First-principles data

| Crystal | Symmetry | Theory | Result |
|---|---|---|---|
| Al12Ga2Zn5 | Immm | DFT-r2SCAN | electric field gradient Vzz at Ga -2.64 ×10²¹ V/m²; asymmetry parameter of the electric field gradient at Ga 0.28; magnitude of CQ(Ga) 10.9 MHz; highest-frequency Ga NQR line 5.54 MHz |
| C18Mn13Y10 | I-43m | DFT-r2SCAN | average Bader volume per Y atom 13.4 Å3; average Bader volume per Mn atom 11.5 Å3; average Bader volume per C atom 13.5 Å3 |